Simulation summary

| crystal | symmetry | theory | BSE binding energy of the lowest singlet exciton [eV] | singlet–triplet exchange splitting of the lowest exciton [meV] | oscillator strength of the first bright exciton along its strongest polarization direction [per nm³] | first bright exciton's total oscillator strength [per nm³] | energy spacing from the lowest singlet exciton (S1) to the first nondark one [meV] | energy offset ΔE of the lowest optically bright exciton from the lowest singlet state [meV] |
|---|---|---|---|---|---|---|---|---|
| Ge(TeO3)2 | P2_1/c | the Bethe-Salpeter equation (on r²SCAN's bands) | 0.888 | 540.1 | 8.3 | 2.75 | 0.000 | 0.000 |